Computed values

At the LDA level, AlN3Sc2 (space group Cmc2_1) shows an electron band mass of 0.48 m₀.
According to LDA, Cs2H6Pd (space group Fm-3m) has an electron band mass of 1.02 m₀.
At the GGA-PBEsol level, InO7ScSi2 (space group Imma) shows an electron band mass of 0.43 m₀.
At the r²SCAN level, MgAl2Si6O16 (space group P1) shows an electron band mass of 0.54 m₀.
At the optB86b-vdW level, As4B5N (space group Imm2) shows an electron band mass of 0.36 m₀.
According to r2SCAN+rVV10, C22H20N2O8 (space group P-1) has an electron band mass of 5.00 m₀.
According to r²SCAN, AuInSnTe4 (space group I-4) has an electron band mass of 0.07 m₀.
At the r²SCAN level, Ba2F10Mg3 (space group C2/m) shows an electron band mass of 0.53 m₀.
At the GGA-PBEsol level, Al4CdP4Se (space group R3m) shows an electron band mass of 0.35 m₀.
At the r2SCAN+rVV10 level, CsP3Rb (space group Fmmm) shows an electron band mass of 0.68 m₀.
According to HSE, MgSeTe5Zn5 (space group P3m1) has an electron band mass of 0.13 m₀.
According to r2SCAN+D3(BJ), C3H5AuIN (space group P2_1/m) (remark: doubtful) has an electron band mass of 4.08 m₀.